DFT results

| crystal | symmetry | functional | result |
|---|---|---|---|
| Ag6Ga5Al | C2/m | r²SCAN | convex hull distance ΔE_hull 69 meV/atom; cohesive energy 2.88 eV per atom; electronic density of states at the Fermi level N(E_F) 0.31 per eV per atom; unrenormalised electronic heat capacity coefficient 8.6 mJ/(mol K²); density 8.34 g/cm^3 |
| Pd5Al | P4/mmm | PBEsol+DMFT | electronic specific heat coefficient C_el/T 11.442 mJ/(mol K²) |